Simulation summary

When 1T-VSeS is calculated with r2SCAN+rVV10, the (ρλ)_max (worst transport axis) is 443 ×10⁻¹⁶ Ω m² and the spin polarization of the current is -48 %.
When K<sub>2</sub>ZrI<sub>4</sub>Cl<sub>2</sub> (C2/m) is calculated with r2SCAN+rVV10, the distance to the convex hull is 17 meV/atom, the cohesive energy (E<sub>coh</sub>) is 3.48 eV atom⁻¹, the calculated density is 3.83 g/cc and the formation enthalpy with spin-orbit coupling is -1.660 eV atom⁻¹.
When VCuZnAl (P4mm) is calculated with r²SCAN, the magnetic moment per atom is 0.0 μ_B/atom.
When an atomically thin sheet of AuGaTe<sub>2</sub> (Ibam) (1 layer thick) is calculated with SCAN, the surface electron affinity (EA) is 4.1 eV.